r2SCAN+D3(BJ) gives Pt1 S2 Se4 Zr2 in P3m1 a unit-cell volume (9 atoms) of 209.4 Å³ and a volume per atom of 23.27 Å³.
DFT (PBEsol) gives Ca2 Mg1 Ni4 Sn3 in P-4m2 a unit-cell volume of 191.4 Å³ and a number of formula units Z of 1.
DFT (r2SCAN) gives Mg32 Nb15 O72 Sb1 in P3 a unit-cell volume (120 atoms) of 1291 Å³.
DFT (r2SCAN) predicts that Co1 Hf2 P2 in P6$_{3}$/mmc has a unit-cell volume of 154.4 Å³ and a number of atoms in the cell of 10.
DFT (PBEsol) gives Cs1 H1 Se1 in P-1 a unit-cell volume (6 atoms) of 194.5 Å³ and a volume per atom of 32.41 Å³.
DFT (r2SCAN) gives Na2 O4 Sn1 Zn1 in Pc a unit-cell volume (Z = 2) of 231.7 Å³ and a volume per atom of 14.48 Å³.
MS0 predicts that Mn2 N1 in Pnnm has a unit-cell volume (6 atoms) of 59.07 Å³ and a volume per atom of 9.845 Å³.
DFT (r2SCAN) gives CaAsN in P21/m a unit-cell volume of 110.1 Å³ and a number of atoms in the cell of 6.
PET-OMAD-S (machine-learned potential) gives RbTlAu2I4 in I222 a unit-cell volume (16 atoms) of 604.9 Å³.
r2SCAN+U gives Cu1 O6 Y3 in P-1 a unit-cell volume (Z = 1) of 128.8 Å³.
r2SCAN+rVV10 gives Hg1 O3 V1 in P-1 a unit-cell volume (Z = 2) of 140.3 Å³ and a volume per atom of 14.03 Å³.
DFT (r2SCAN) predicts that Pd1 Pt1 Sn1 in P2$_{1}$/m has a unit-cell volume (6 atoms) of 105.3 Å³ and a volume per atom of 17.55 Å³.
DFT (PBEsol) predicts that NbNi2Al in P4/mmm has a unit-cell volume (4 atoms) of 50.86 Å³.
DFT (PBEsol) predicts that As1 Cu12 S2 Se3 in P-1 has a unit-cell volume (36 atoms) of 551.2 Å³.
DFT (PBEsol) predicts that Al1 Ga1 O6 Zn3 in R3m has a unit-cell volume (hexagonal axes, Z = 3) of 358.6 Å³.
r2SCAN+rVV10 gives Fe1 Ir2 Ni1 in I-4m2 a unit-cell volume (8 atoms) of 102.1 Å³ and a volume per atom of 12.76 Å³.
r2SCAN+rVV10 gives orthorhombic GeS2 in Fdd2 a unit-cell volume of 1824 Å³ and a number of formula units Z of 24.
hybrid DFT (HSE06) gives Ga12 P10 S1 Se2 in Cm a unit-cell volume (50 atoms) of 1060 Å³ and a volume per atom of 21.21 Å³.
PET-MAD-S 1.6 (machine-learned potential) gives Cd3 Pb1 Se4 in Cm a unit-cell volume (16 atoms) of 469.7 Å³.
DFT (PBEsol) gives Nb3 S8 Ta1 in P2/m a unit-cell volume of 226.8 Å³ and a number of atoms in the cell of 12.
r2SCAN+U gives Ba2 Ce1 O6 W1 in R-3 a unit-cell volume (hexagonal axes) of 473.4 Å³ and a number of formula units Z of 3.
DFT (PBEsol) gives Ag2 Cd1 Ge1 S4 in I-4 a unit-cell volume of 357.2 Å³ and a number of formula units Z of 2.
DFT (PBEsol) predicts that Ga1 Ge1 Pt2 Sr2 in P4mm has a unit-cell volume of 140.4 Å³ and a number of formula units Z of 1.
DFT (r2SCAN) gives In1 Ni3 Pb1 S2 in R-3m a unit-cell volume (hexagonal axes) of 353.4 Å³ and a number of formula units Z of 3.